First-principles data

When spinel cadmium thiochromite is calculated with r²SCAN, the attenuation length at a wavelength of 30.4 nm from time-dependent DFT is 58.5 nm, the attenuation length at a wavelength of 58.4 nm from time-dependent DFT is 11.6 nm, the reflectivity at 30.4 nm (TDDFT) is 0.15 % and the reflectivity at 58.4 nm (TDDFT) is 12.0 %. We ran HSE on Ca2Mg2As2O (space group #139) and found that its high-frequency relative permittivity is 7.35, its optical refractive index is 2.71, its double refraction is 0.046, its normal-incidence reflectivity from ε_∞ is 0.213 and its electronic contribution to the polarizability is 21.5 Å³ per formula unit. We ran r2SCAN with HSE06 band edges on Lu3AlO6 (space group Cmc21) and found that its n-type doping limit below the CBM is 0.34 eV. We ran PET-MAD-S 1.6+D3(BJ) (machine-learned potential) on CdBe6S7 (space group R3m) and found that its elastic constant C44 is 43.78 GPa, its VRH Poisson's ratio is 0.251, its v_L (polycrystal) is 7.312 km s⁻¹, its transverse wave speed c_T in a polycrystalline solid is 4.218 km s⁻¹ and its Debye temperature from elastic constants is 559.3 K. When the (001) surface of Tb4N2Se3 (space group C2/m) (ending in half a plane of Se over Tb, from the bulk band edges) is calculated with HSE (remark: 4f levels left out), the surface IP is 5.8 eV. When the Zr-Cu-Ga compound ZrCu3Ga (space group #11) is calculated with r²SCAN, the average volume of zirconium atoms by Bader partitioning is 14.6 Å^3, the average volume of copper atoms by Bader partitioning is 14.2 Å^3 and the average volume of gallium atoms by Bader partitioning is 14.8 Å^3. When N_O–Si_Zr in monoclinic zirconium(IV) oxide is calculated with r²SCAN (remark: the host may rearrange around N_O–Si_Zr(+7); N_O–Si_Zr(+7) may not be converged; N_O–Si_Zr(+5) can rearrange into a lower defect; N_O–Si_Zr(+5) may not be converged), the ε(+7/+5) − E_v is -0.46 eV. When Sc4IrZn3 (space group P4/mmm) is calculated with r²SCAN, the shear modulus G is 50.8 GPa, the elastic modulus is 130 GPa, the ν is 0.28, the volumetric mass density is 6.60 g/cm³, the K is 100 GPa and the universal anisotropy is 1.0. We ran r²SCAN on the Sr-Zn-Sn compound SrZn3Sn3 (space group #166) and found that its free-carrier plasma energy without interband screening is 4.13 eV, its smallest principal value of unscreened ħω_p is 2.18 eV, its position of the lowest plasmon resonance is 12.25 eV, its LSPR quality factor −ε′/ε″ (λ = 633 nm) is 0.13, its solar absorptance α_s (opaque) is 34 % and its daylight transmission at 10 nm thickness is 20 %. When the Mg-Pt-In compound MgPt4In3 (space group #139) is calculated with r²SCAN, the absorption cross section per unit volume of a small sphere in water from 400 to 700 nm is 23 μm²/μm³ and the absorption cross section per unit volume of a small sphere in water from 700 to 1350 nm is 5.4 μm²/μm³. When Nb2Se (niobium selenide) (space group #12) is calculated with r2SCAN+rVV10, the volumetric mass density is 7.90 g/cm³, the ΔE vs. competing phases is -22 meV per atom, the cohesive energy E_c is 6.05 eV atom⁻¹ and the D(E_F) is 0.51 per eV per atom. We ran r2SCAN+rVV10 on LiSr2PaS5 (lithium strontium protactinium sulfide) (space group #36) and found that its average volume of lithium atoms by Bader partitioning is 3.6 Å^3, its average volume of strontium atoms by Bader partitioning is 19.1 Å^3, its average volume of protactinium atoms by Bader partitioning is 18.7 Å^3 and its average volume of sulfur atoms by Bader partitioning is 31.2 Å^3. We ran r²SCAN on Ba2ScBiN6 (space group P4/mmm) (1 + 1 superlattice) and found that its D(E) averaged from about 0.4 eV below to about 0.4 eV above E_F is 1.000 states/eV per atom. We ran r2SCAN with spin–orbit coupling on PrTeCl (space group P4/nmm) (remark: The undoped crystal's own electrons and holes change the coefficient by 10 μV/K or more up to 10¹⁸ per cm³ at 600 K and up to 10¹⁹ at 900 K, and the second set's often at heavier doping and lower temperature too. Those values hang on the gap, and on giving electrons and holes the same relaxation time. r2SCAN usually makes a gap too narrow. In the DFT code and without spin-orbit coupling, HSE06 gives these bands a gap of 1.01 eV) and found that its σ_a/τ (undoped, 300 K) is 0.00027 ×10¹⁸ per Ω m s, its σ_a/τ (undoped, 600 K) is 0.057 ×10¹⁸ per Ω m s, its σ_a/τ (undoped, 900 K) is 0.44 ×10¹⁸ per Ω m s, its undoped conductivity σ along lattice vector c divided by scattering time τ at 300 K is 6.2e-05 ×10¹⁸ per Ω m s, its undoped conductivity σ along lattice vector c divided by scattering time τ at 600 K is 0.015 ×10¹⁸ per Ω m s and its undoped conductivity σ along lattice vector c divided by scattering time τ at 900 K is 0.13 ×10¹⁸ per Ω m s. When GaPOSe3 (space group #1) is calculated with r²SCAN, the averaged LO-phonon energy E_LO is 36 meV. We ran r²SCAN on the Pt-Ag-Cu compound PtAgCu (space group #107) (constrained to the AuAgCu lattice) and found that its bulk resistivity at room temperature is 4 uOhm cm. We ran HSE on the BiSb3Te6(0001) surface (space group #166) (top layer 4 Te, then BiSb3, from the bulk band edges) and found that its surface electron affinity (EA) is 4.3 eV. When the Ti-Ta-Rh compound Ti6TaRh5 (space group #71) is calculated with r²SCAN, the DOS(E_F) is 0.67 per eV per atom. We ran PET-OMAD-S (machine-learned potential) on In5AlN3As3 (space group #157) and found that its average volume per atom is 20 Å^3/atom. When ordered W0.5Mo0.5Te2 (space group #160) is calculated with r2SCAN+rVV10 (remark: without LO-TO splitting), the highest optical phonon frequency at Γ is 292 cm^-1. We ran r2SCAN+U+rVV10 on Cs6Fe2O5 (cesium iron oxide) (space group #12) and found that its hull distance is 0.0 meV per atom and its volumetric mass density is 5.04 g/cm³. When MnCuAl2 (space group I4/mmm) (double counting: fixed, bands: r2scan, kelvin: 600) is calculated with r2SCAN+DMFT at 600 K with a fixed double counting, the DMFT magnetic-ion character of the band-edge states (lesser of the two edge values, 0 if there is no gap or a broad band defines it) is 0.00 %. When the Hf-Ti-Al compound HfTiAl (space group #194) is calculated with r²SCAN, the bulk modulus K is 119 GPa. When HfTe4 (hafnium telluride) (space group #124) is calculated with r²SCAN, the total e–ph coupling constant is 0.17, the share of the total EPC constant due to the three lowest-frequency phonon branches is 33 %, the critical temperature for superconductivity is 0.00 K, the anisotropic superconducting transition temperature is 0.00 K, the electronic specific heat coefficient γ including electron-phonon enhancement is 1.6 mJ/(K² mol of formula units) and the N_↑(E_F) + N_↓(E_F) is 0.12 per eV per atom. We ran r²SCAN on NbCoGe (space group Pnma) and found that its bulk modulus K is 189 GPa. We ran r²SCAN on Hf3Nb3Ru10B4 (space group Amm2) and found that its Drude plasma frequency is 2.22 eV, its rms band velocity at the Fermi level is 3.48 ×10⁵ m/s, its product of resistivity and mean free path is 36.2 ×10⁻¹⁶ Ω m², its plasma frequency along the direction where it is lowest is 1.86 eV, its maximum plasma frequency is 2.78 eV and its electrical resistivity times electron mean free path (ρ·λ) for transport along the best axis is 22.1 ×10⁻¹⁶ Ω m². We ran r²SCAN on KGd(CO3)2 (space group #15) and found that its 3p-projected electron count per K site in the occupied bands is 6.0, its centroid of the occupied K 3p PDOS (E_VBM = 0) is -11.41 eV, its 5d-projected electron count per Gd site in the occupied bands is 1.1, its centroid of the occupied Gd 5d PDOS (E_VBM = 0) is -4.06 eV, its 4f-projected electron count per Gd site in the occupied bands is 7.1 and its centroid of the occupied Gd 4f PDOS (E_VBM = 0) is -2.73 eV. When CrSn2O6 (space group Pmn21) is calculated with r2SCAN+U+rVV10, the volumetric mass density is 6.38 g/cm³, the ΔE vs. competing phases is 47 meV per atom and the D(E_F) is 0.09 per eV per atom. When SrPdP (strontium palladium phosphide) (space group #194) is calculated with GGA-PBEsol, the bulk modulus K is 83 GPa. When AlGeP (space group #156) is calculated with r²SCAN, the hull distance is 63 meV per atom, the cohesive energy E_c is 4.05 eV atom⁻¹ and the volumetric mass density is 3.38 g/cm³. When ordered Mg0.5Hg0.5Se (space group #1) is calculated with r2SCAN+rVV10, the hull distance is 69 meV per atom, the cohesive energy E_c is 2.79 eV atom⁻¹, the volumetric mass density is 6.06 g/cm³ and the formation enthalpy with spin-orbit coupling is -0.800 eV atom⁻¹. When ordered AlGaTe0.5S0.5Se2 (space group #6) is calculated with DFT-LDA, the mixing energy relative to AlGaSSe2 and AlGaTeSe2 in the R3m structure is 12.59 meV per atom.